Compound, Symmetry, Theory, States at the Fermi level [per eV per atom]
ScHf2Zr, Imm2, r2SCAN, 0.64
Ru12Zn2P7, P-6, r2SCAN, 0.34